First-principles data

With r2SCAN with HSE06 band edges, we obtain for Ni on Sn's site in ilmenite-type ZnSnO3 (space group R-3) (in the growth that favours it most) (remark: further charges may be stable) a formation energy with Fermi level at valence band top (charge 0) of 1.11 eV, a formation energy with Fermi level at valence band top (charge -1) of 3.60 eV and a formation energy with Fermi level at valence band top (charge -2) of 6.37 eV.
With r2SCAN with HSE06 band edges, we obtain for the point defect Liᵢ in LiCuCO₃ (space group P2₁/c) (at the allowed chemical potentials that minimize its formation energy) (remark: further charges may be stable) a formation energy with Fermi level at valence band top (charge +1) of 0.72 eV.
With r2SCAN with HSE06 band edges, we obtain for the point defect Co(Ga) in Ag₂GaBO₄ (space group I4̄) (in equilibrium with the competing phases the host would decompose into) (remark: further charges may be stable) a formation energy with Fermi level at valence band top (charge -1) of 2.66 eV.
With r2SCAN with HSE06 band edges, we obtain for the point defect S(F) in AgBiF₄ (space group P4/mmm) (at the allowed chemical potentials that minimize its formation energy) a formation energy with Fermi level at valence band top (charge 0) of 3.28 eV and a formation energy with Fermi level at valence band top (charge -1) of 5.13 eV.
Calculations on the point defect La(Sr) in Sr₆Y₂Al₄O₁₅ (space group C2) (2b position, fractional coordinates 0, 0.94, 0.5, optimal growth conditions for forming the defect) with r2SCAN with HSE06 band edges (remark: further charges may be stable) yield a formation energy with Fermi level at valence band top (charge +1) of -4.21 eV and a formation energy with Fermi level at valence band top (charge -1) of 7.04 eV.
Calculations on the point defect Pr(Sr) in SrZnPF (space group P4/nmm) (at the allowed chemical potentials that minimize its formation energy) with r2SCAN with HSE06 band edges (remark: further charges may be stable) yield a formation energy with Fermi level at valence band top (charge +1) of -0.81 eV and a formation energy with Fermi level at valence band top (charge 0) of 0.89 eV.
Calculations on the point defect V(Ca) in CaCuAs (space group P6₃/mmc) (at the allowed chemical potentials that minimize its formation energy) with r2SCAN with HSE06 band edges yield a formation energy with Fermi level at valence band top (charge 0) of 0.30 eV, a formation energy with Fermi level at valence band top (charge -1) of 0.30 eV and a formation energy with Fermi level at valence band top (charge -2) of 0.33 eV.
Calculations on N on O's site in Zn3BeO4 (space group Pmn21) (site 4b at 0.22 0.68 0.6, in the growth that favours it most) with r2SCAN with HSE06 band edges yield a formation energy with Fermi level at valence band top (charge +3) of 1.99 eV, a formation energy with Fermi level at valence band top (charge +2) of 1.73 eV, a formation energy with Fermi level at valence band top (charge +1) of 1.82 eV, a formation energy with Fermi level at valence band top (charge 0) of 2.68 eV and a formation energy with Fermi level at valence band top (charge -1) of 4.51 eV.
With r2SCAN with HSE06 band edges, we obtain for the point defect Oᵢ in Ti₃GeO₈ (space group C222) (at the allowed chemical potentials that minimize its formation energy) a formation energy with Fermi level at valence band top (charge +3) of -0.27 eV, a formation energy with Fermi level at valence band top (charge +2) of 0.41 eV, a formation energy with Fermi level at valence band top (charge +1) of 1.82 eV, a formation energy with Fermi level at valence band top (charge 0) of 2.78 eV and a formation energy with Fermi level at valence band top (charge -1) of 5.80 eV.
With r2SCAN with HSE06 band edges, we obtain for the point defect V(Hf) in Hf₂ON₂ (space group P1) (1a position (0.3, 0.04, 0.75), optimal growth conditions for forming this defect) (remark: further charges may be stable) a formation energy with Fermi level at valence band top (charge +2) of 4.47 eV, a formation energy with Fermi level at valence band top (charge +1) of 5.88 eV, a formation energy with Fermi level at valence band top (charge 0) of 7.99 eV, a formation energy with Fermi level at valence band top (charge -2) of 10.36 eV and a formation energy with Fermi level at valence band top (charge -4) of 12.38 eV.
With r2SCAN+rVV10 with HSE06 band edges, we obtain for the point defect N(Se) in Sc₂GeSe₄ (space group Fd3̄m) (at the allowed chemical potentials that minimize its formation energy) a formation energy with Fermi level at valence band top (charge 0) of 1.78 eV and a formation energy with Fermi level at valence band top (charge -1) of 1.80 eV.
With r2SCAN+rVV10 with HSE06 band edges, we obtain for the point defect Ag(Hf) in CsAgHfTe₃ (space group P2₁/m) (at the allowed chemical potentials that minimize its formation energy) a formation energy with Fermi level at valence band top (charge -3) of 2.46 eV.